First-principles data

HfRhPdCu in Pmmm by DFT (r2SCAN) => ⟨q_Bader⟩(Hf) 1.76 e, ⟨q_Bader⟩(Rh) -0.88 e, ⟨q_Bader⟩(Pd) -0.76 e, ⟨q_Bader⟩(Cu) -0.11 e